Calculations on Mn3O5F [C2/m] with r2SCAN+U yield a G-modulus of 95.1 GPa, a Young's modulus of 247 GPa, a Poisson's ratio of 0.30, a ρ of 4.96 g/cc, an incompressibility K of 203 GPa and a universal anisotropy index (5G_V/G_R + K_V/K_R − 6) of 1.6.
With r2SCAN, we obtain for Sr6Al7O16 [I-43d] a G-modulus of 50.1 GPa, a Young's modulus of 129 GPa, a Poisson's ratio of 0.29, a ρ of 3.42 g/cc, an incompressibility K of 100 GPa and a universal anisotropy index (5G_V/G_R + K_V/K_R − 6) of 0.05.
Calculations on Cd3Sn [Pm-3m] with r2SCAN+rVV10 yield a G-modulus of 5 GPa and a Young's modulus of 15 GPa.
With r2SCAN, we obtain for Zr2Nb5In [P4/mmm] a G-modulus of 17 GPa and a Young's modulus of 50 GPa.
Calculations on Nb2Ge [Pnma] with r2SCAN yield a G-modulus of 100 GPa, a Young's modulus of 255 GPa, a Poisson's ratio of 0.27, a ρ of 8.36 g/cc, an incompressibility K of 188 GPa and a universal anisotropy index (5G_V/G_R + K_V/K_R − 6) of 0.42.
Calculations on FeSb4 [C2/m] with r2SCAN yield a G-modulus of 27 GPa and a Young's modulus of 71 GPa.
With r2SCAN+U, we obtain for Zn7Mo6O24 [P-1] a G-modulus of 21.9 GPa, a Young's modulus of 57.2 GPa, a Poisson's ratio of 0.30, a ρ of 4.61 g/cc, an incompressibility K of 39.0 GPa and a universal anisotropy index (5G_V/G_R + K_V/K_R − 6) of 1.9.
Calculations on MgRh2Ir [Imm2] with r2SCAN yield a G-modulus of 105 GPa, a Young's modulus of 273 GPa, a Poisson's ratio of 0.30, a ρ of 12.3 g/cc, an incompressibility K of 224 GPa and a universal anisotropy index (5G_V/G_R + K_V/K_R − 6) of 0.21.
With r2SCAN, we obtain for Ta10Nb [C2/m] a G-modulus of 62.9 GPa, a Young's modulus of 171 GPa, a Poisson's ratio of 0.36, a ρ of 15.9 g/cc, an incompressibility K of 200 GPa and a universal anisotropy index (5G_V/G_R + K_V/K_R − 6) of 0.06.
With r2SCAN+U, we obtain for ZnVO3 [P-1] a G-modulus of 25.7 GPa, a Young's modulus of 66.8 GPa, a Poisson's ratio of 0.30, a ρ of 3.99 g/cc, an incompressibility K of 45.5 GPa and a universal anisotropy index (5G_V/G_R + K_V/K_R − 6) of 2.7.
With r2SCAN, we obtain for SrCaCuGa [Amm2] a G-modulus of 14.6 GPa, a Young's modulus of 38.6 GPa, a Poisson's ratio of 0.32, a ρ of 3.94 g/cc, an incompressibility K of 35.5 GPa and a universal anisotropy index (5G_V/G_R + K_V/K_R − 6) of 0.42.
Calculations on Lu6MoSb2 [P-62m] with r2SCAN yield a G-modulus of 42 GPa and a Young's modulus of 106 GPa.